Computed values

Compound, Space group, System, Method, Remark, Result, expt.
tetragonal CuGaSe₂(110)/tetragonal BaTiO₃(110) interface, -, -, r2SCAN+rVV10, -, separation work 1.08 J/m2; shortest interfacial contact distance 1.88 angstrom; interface dipole barrier 1.54 eV, -
ordered Ge₀.₅Si₀.₅O₂, #82, -, phonons at Γ and the response to a field (r2SCAN), -, DC dielectric constant specified in the AMSET settings 4.3; effective POP energy 75 meV, -
La-Pd-Sn compound La₆PdSn₂, #189, -, r2SCAN, -, magnetic moment per atom 0.00 μB per atom, -
barium scandium oxide (Ba₂ScO₄), #139, -, r2SCAN, -, principal EFG component Vzz at the Ba site -5.09 ×10²¹ V/m²; asymmetry parameter of the electric field gradient at Ba 0.00; magnitude of CQ(Ba) 29.0 MHz; highest Ba NQR frequency 14.5 MHz; principal EFG component Vzz at the Sc site 1.00 ×10²¹ V/m²; asymmetry parameter of the electric field gradient at Sc 0.00, -
C₂₀H₁₂ClFO₂S, #2, -, r2SCAN+rVV10, -, average Bader volume per C atom 10.6 Å3; average Bader volume per H atom 6.2 Å3; average Bader volume per O atom 16.5 Å3; average Bader volume per S atom 15.6 Å3; average Bader volume per Cl atom 28.6 Å3; average Bader volume per F atom 16.4 Å3, -
titanium vanadium bromide (TiVBr₆), #162, -, r2SCAN+U+rVV10, -, Ti 3d orbital occupancy per atom 2.5; V 3d orbital occupancy per atom 3.7; barycentre of the filled part of the V 3d band referenced to the valence band edge Ev -1.06 eV; Br 4p orbital occupancy per atom 5.3; barycentre of the filled part of the Br 4p band referenced to the valence band edge Ev -2.69 eV, -
CsTl, Fddd, "(001) surface, ending in Cs over Cs and 2 Tl", r2SCAN, -, "shift of the outer Cs atoms toward the vacuum, relative to the slab midplane -0.31 angstrom", -
BiCuS2, R-3m, -, r2SCAN+rVV10, -, barycentre of the filled part of the S 3p band referenced to the valence band edge Ev -2.91 eV, -
amorphous Hf59Al24Ta17 oxide, -, -, r2SCAN+rVV10, a learned potential made the glass, harmonic specific heat at 100 K 0.124 kJ/(kg K); harmonic specific heat at 150 K 0.188 kJ/(kg K); harmonic specific heat at 200 K 0.240 kJ/(kg K); harmonic specific heat at 250 K 0.280 kJ/(kg K); harmonic specific heat at 300 K 0.310 kJ/(kg K); harmonic specific heat at 400 K 0.350 kJ/(kg K), -
strontium titanium oxide (Sr₆TiO₈), #225, Nb replacing Ti, DD-RSH-CAM, further charges may be stable, (+/0) CTL above the VBM 5.06 eV; (+/0) CTL below the CBM 1.18 eV, -
Ru-Ga compound RuGa₆, #63, -, r2SCAN, -, average Bader volume per Ru atom 18.1 Å3; average Bader volume per Ga atom 15.8 Å3, -
lithium protactinium oxide (Li₅PaO₅), #12, -, r2SCAN, -, electron effective mass along [001] 1.9 m₀; electron effective mass along b 2.9 m₀; me* (⊥ bc) 20 m₀, -
lanthanum tungsten nitride (LaWN₃), #26, -, r2SCAN, -, distance between the nearest tungsten and nitrogen atoms 1.85 angstrom; distance between the nearest lanthanum and nitrogen atoms 2.52 angstrom, -
copper gallium telluride (CuGa₅Te₈), #111, -, r2SCAN+rVV10, -, high-frequency edge of the phonon DOS 240 1/cm; average phonon frequency 128 1/cm; Debye characteristic temperature from the first moment of the phonon spectrum 246 K; widest gap in the phonon density of states 9 1/cm; zero-point vibrational energy (ZPVE) 23.8 meV/atom; specific heat at constant volume at 298 K 0.234 kJ/(kg K), -
platinum indium sulfide (Pt₃In₂S₂), #166, -, r2SCAN, -, magnetic moment per atom 0.00 μB per atom, -
La3AlC3, Pmma, -, r2SCAN+D4, -, shear modulus 34 GPa; elastic modulus (E) 86 GPa, -
RbGd2CuS4, Cmcm, at 600 K, r2SCAN, -, median mean free path (MFP) of heat-conducting phonons 18 nm; median vg of heat-carrying phonons 2.1 km s⁻¹; median heat-carrier lifetime 7.2 ps, -
CaNiSn2, Cmcm, -, r2SCAN, -, average QTAIM charge of Ca 1.36 e; average QTAIM charge of Ni -0.66 e; average QTAIM charge of Sn -0.35 e, -
farringtonite-type Co₂MgO₈P₂, -, -, r2SCAN+U, -, bulk modulus B0 87 GPa, -
Y-Ni-Zn compound Y₃Ni₂Zn₄, #12, -, r2SCAN, -, Y 4d orbital occupancy per atom 2.5; occupied Y 4d band center relative to the Fermi level -2.11 eV; Ni 3d orbital occupancy per atom 8.9; occupied Ni 3d band center relative to the Fermi level -1.72 eV; Zn 3d orbital occupancy per atom 9.9; occupied Zn 3d band center relative to the Fermi level -7.35 eV, -
L11 CuNi, #166, -, r2SCAN, -, magnitude of CQ(Cu) 1.42 MHz; highest Cu NQR frequency 0.711 MHz, -
Hf-Fe-Al compound HfFeAl₃, #62, -, r2SCAN, -, total DOS at the Fermi energy calculated with SOC 0.42 per eV per atom; cohesive energy including spin-orbit coupling 4.55 eV per atom, -
pseudobrookite Fe₂O₅Ti, -, -, r2SCAN+U, -, distance to the convex hull 28 meV/atom; density ρ 4.34 g/cm3, density 4.39 g/cm³ (pseudobrookite)
ScNbCo, C2/m, -, r2SCAN, -, imaginary part of the interband dielectric function at 3 eV 20; imaginary part of the interband dielectric function at 5 eV 10, -